TiGeTe$_{6}$ [#12]
functional: r2SCAN+D4
cell volume (32 atoms): 965.4 Å³

Ba$_{2}$Hf$_{2}$P$_{3}$Br$_{3}$ [#187]
functional: PBE
cell volume: 289.1 Å³
number of atoms in the cell: 10

beta-Ge3N4 [P63/m]
functional: PET-OMat-S+D3(BJ) (machine-learned potential)
cell volume: 174.9 Å³
number of atoms in the cell: 14
volume per atom: 12.49 Å³

Ir$_{2}$Co$_{3}$NiAl$_{2}$ [#47]
functional: MACE-MPA-0 (machine-learned potential)
cell volume: 100.1 Å³
number of formula units Z: 1

SiSe [#53]
functional: r2SCAN+rVV10
cell volume: 212.3 Å³
number of formula units Z: 4
volume per atom: 26.54 Å³

Ca$_{2}$Ni$_{2}$H$_{5}$ [#123]
functional: r2SCAN
cell volume: 85.50 Å³
number of formula units Z: 1
volume per atom: 9.500 Å³

Pd$_{6}$MgIn [#65]
functional: PBEsol
cell volume (Z = 2): 245.2 Å³

Hf3Al3C5 [P63/mmc]
functional: SevenNet-0 (machine-learned potential)
cell volume: 263.8 Å³
number of formula units Z: 2
volume per atom: 11.99 Å³

Ag3NbS4 [P-43m]
functional: PBEsol
cell volume (8 atoms): 208.6 Å³

Fr$_{3}$KBr$_{3}$Cl [#38]
functional: PBEsol
cell volume (16 atoms): 715.1 Å³
volume per atom: 44.69 Å³

CsBiCdBr$_{6}$ [#149]
functional: r2SCAN+rVV10
cell volume (9 atoms): 362.5 Å³

HgGa$_{2}$S$_{4}$ [#1]
functional: PBEsol
cell volume (Z = 2): 306.8 Å³

Ti10PdPt [C2/m]
functional: PBEsol
cell volume (Z = 2): 382.5 Å³

In$_{5}$GaAl$_{2}$N$_{2}$P$_{6}$ [#8]
functional: MACE-MPA-0 (machine-learned potential)
cell volume: 688.4 Å³
number of atoms in the cell: 32
volume per atom: 21.51 Å³

Hf$_{3}$PtS$_{6}$Se$_{2}$ [#12]
functional: r2SCAN+rVV10
cell volume (Z = 2): 528.1 Å³
volume per atom: 22.00 Å³

TaNbN$_{2}$ [#51]
functional: PET-OMat-S (machine-learned potential)
cell volume: 86.68 Å³
number of formula units Z: 2

LiYSTe [#156]
functional: HSE06
cell volume: 105.9 Å³
number of atoms in the cell: 4

Sr$_{2}$ZnGa$_{2}$ [#12]
functional: MACE-MPA-0 (machine-learned potential)
cell volume: 539.0 Å³
number of atoms in the cell: 20

TiN
functional: LDA
cell volume (8 atoms): 73.23 Å³

Er$_{2}$(SeO$_{3}$)$_{3}$ [#2]
functional: r2SCAN
cell volume (Z = 2): 417.5 Å³

La$_{4}$AsTe$_{7}$ [#115]
functional: SG4
cell volume (Z = 1): 353.2 Å³

Na$_{5}$Au$_{3}$ [#140]
functional: r2SCAN
cell volume: 737.6 Å³
number of atoms in the cell: 32

LiTaO2 [P63/mmc]
functional: vdW-DF-C09
cell volume: 75.94 Å³
number of atoms in the cell: 8

C$_{11}$H$_{15}$CuCl$_{2}$N$_{2}$O$_{2}$ [#1]
functional: rVV10
remark: doubtful: the cell isn't fully relaxed
cell volume: 320.1 Å³
number of formula units Z: 1
volume per atom: 9.700 Å³